Simulation summary

Q: What does PBEsol give for Heusler Pd2ZrAl (space group Fm-3m)?
A: The unit cell volume (Z = 4) is 260.2 Å³.

Task: estimate the HSE06+D3(BJ) result for F$_{2}$OTe (space group #29).
Answer: unit cell volume (Z = 4) 259.0 Å³

Task: estimate the r2SCAN result for AlIrLiV (space group #216).
Answer: unit cell volume (16 atoms) 210.5 Å³

Task: estimate the HSE06+D3 result for Al$_{2}$P$_{2}$S$_{7}$Se (space group #81).
Answer: unit cell volume 1035 Å³ and number of atoms in the cell 48

Q: What does r2SCAN+rVV10 give for orthorhombic SiP2 (space group Pnma)?
A: The unit cell volume (24 atoms) is 493.4 Å³.

Q: What does HSE06 give for Cu4Al2InGaO8 (space group C2/m)?
A: The unit cell volume is 356.6 Å³ and the number of formula units Z is 2.

Task: estimate the r2SCAN result for KO$_{3}$W (space group #194).
Answer: unit cell volume 388.8 Å³, number of formula units Z 6 and volume per atom 12.96 Å³

Task: estimate the LDA result for TiIrCoAl (space group F-43m).
Answer: unit cell volume 205.5 Å³ and number of formula units Z 4

Task: estimate the PBEsol result for Hf$_{10}$O$_{21}$Sn (space group #2).
Answer: unit cell volume (Z = 2) 757.8 Å³

Q: What does LDA give for tin(IV) oxide (SnO$_{2}$) (space group #155)?
A: The unit cell volume (hexagonal axes) is 670.6 Å³, the number of atoms in the cell is 27 and the volume per atom is 24.84 Å³.

Task: estimate the r2SCAN result for N$_{2}$Ti$_{3}$Zn$_{2}$ (space group #164).
Answer: unit cell volume 85.61 Å³ and number of atoms in the cell 7

Q: What does r2SCAN give for Cu$_{3}$Ti (space group #221)?
A: The unit cell volume (4 atoms) is 52.35 Å³.

Task: estimate the r2SCAN+rVV10 result for niobium dioxide bromide (NbO$_{2}$Br) (space group #11).
Answer: unit cell volume (8 atoms) 138.4 Å³

Task: estimate the PET-OMAD-S (machine-learned potential) result for Cu$_{3}$NbRu$_{3}$Ta (space group #99).
Answer: unit cell volume (Z = 1) 109.7 Å³

Q: What does r2SCAN+U+rVV10 give for molybdenum(III) bromide (MoBr$_{3}$) (space group #59)?
A: The unit cell volume is 478.4 Å³ and the number of formula units Z is 4.

Task: estimate the r2SCAN result for AlF$_{5}$Mg (space group #71).
Answer: unit cell volume (Z = 2) 158.2 Å³

Task: estimate the Stillinger-Weber (force field) result for zinc monoselenide (ZnSe).
Answer: unit cell volume 182.2 Å³ and number of atoms in the cell 8

Task: estimate the r2SCAN+rVV10 result for C$_{30}$H$_{20}$Co$_{2}$N$_{6}$O$_{8}$ (space group #2).
Answer: unit cell volume 637.6 Å³, number of formula units Z 1 and volume per atom 9.660 Å³

Task: estimate the rVV10 result for Co$_{3}$NiPt$_{4}$Se$_{16}$ (space group #1).
Answer: unit cell volume 485.4 Å³ and number of atoms in the cell 24

Q: What does r2SCAN give for Li2In3 (space group P4/nmm)?
A: The unit cell volume is 420.4 Å³ and the number of atoms in the cell is 20.

Task: estimate the SevenNet-0 (machine-learned potential) result for manganous sulfide (MnS) (space group #225).
Answer: unit cell volume (8 atoms) 134.7 Å³

Task: estimate the PBEsol result for AgCl$_{2}$Na (space group #166).
Answer: unit cell volume (hexagonal axes, Z = 3) 252.7 Å³

Q: What does r2SCAN give for CoSiV (space group #62)?
A: The unit cell volume is 143.0 Å³ and the number of atoms in the cell is 12.

Q: What does r2SCAN give for Ce3Ni7Al13Ge6 (space group R3m)?
A: The unit cell volume (hexagonal axes, Z = 3) is 1471 Å³.